crystal	space group	method	result
orthorhombic Y3Cu4Ge4	Immm	r²SCAN	nearest neighbours (Cu–Ge) 2.47 Å; nearest neighbours (Y–Ge) 2.93 Å
trigonal Rb3NaMn2O8	P-3m1	r2SCAN+U	nearest neighbours (Mn–O) 1.62 Å; nearest neighbours (Na–O) 2.40 Å; nearest neighbours (Rb–O) 2.77 Å
orthorhombic W3CrB2	Fmm2	r²SCAN	nearest neighbours (B–B) 2.32 Å; nearest neighbours (W–B) 2.34 Å; nearest neighbours (Cr–B) 2.35 Å
monoclinic Zr5Cr	C2/m	r²SCAN	nearest neighbours (Zr–Cr) 2.91 Å; nearest neighbours (Zr–Zr) 3.03 Å